| Formula | Symmetry | Theory | Result |
|---|---|---|---|
| Mg3ZnS4 | P-43m | r2SCAN+rVV10 | unit cell volume 173.6 Å³; number of atoms in the cell 8; volume per atom 21.70 Å³ |
| BaGe3Si | I4mm | MS0 | unit cell volume 235.3 Å³; number of atoms in the cell 10 |
| Co2Ni2GeSi | P-6m2 | PET-OMat-S (machine-learned potential) | unit cell volume 67.52 Å³; number of formula units Z 1 |
| KScSn2O6 | P4/mmm | MACE-MPA-0 (machine-learned potential) | unit cell volume 131.5 Å³; number of atoms in the cell 10; volume per atom 13.15 Å³ |